Calculated properties

According to PBEsol, NiFeMn<sub>2</sub> in P4/mmm has a unit cell volume of 44.83 Å³ and a number of atoms in the cell of 4.
At the r²SCAN+rVV10 level, AlCuTeSe in Cc shows a unit cell volume of 385.1 Å³ and a number of atoms in the cell of 16.
At the r²SCAN level, NbSc<sub>5</sub>C<sub>4</sub> in C2/m shows a unit cell volume of 298.6 Å³ and a number of atoms in the cell of 20.
According to r²SCAN, FeNaC<sub>2</sub> in Amm2 has a unit cell volume (8 atoms) of 104.2 Å³.
At the LDA level, TlCaSeI in R3m shows a unit cell volume (hexagonal axes, 12 atoms) of 372.3 Å³.
At the HSE06 level, Ag<sub>3</sub>Na<sub>2</sub>F<sub>4</sub>Br in Cm shows a unit cell volume (Z = 2) of 345.5 Å³ and a volume per atom of 17.27 Å³.
At the SG4 level, AlAg<sub>6</sub>Y<sub>2</sub> in C2/m shows a unit cell volume (18 atoms) of 353.1 Å³ and a volume per atom of 19.62 Å³.
At the MEAM (force field) level, Mn2CoNi9 in P4/mmm shows a unit cell volume of 134.2 Å³, a number of formula units Z of 1 and a volume per atom of 11.19 Å³.
According to PET-OMat-S (machine-learned potential), IrRuLaAsP in C222 has a unit cell volume (20 atoms) of 377.4 Å³.
According to optB88-vdW, Pb4CGe3 in P3m1 has a unit cell volume (Z = 1) of 226.4 Å³.
At the MACE-MPA-0 (machine-learned potential) level, Pt<sub>2</sub>KS<sub>3</sub> in R-3m shows a unit cell volume (hexagonal axes, Z = 6) of 855.6 Å³ and a volume per atom of 23.77 Å³.
According to PBEsol, Au<sub>3</sub>Cr in Pm-3m has a unit cell volume (Z = 1) of 66.02 Å³ and a volume per atom of 16.50 Å³.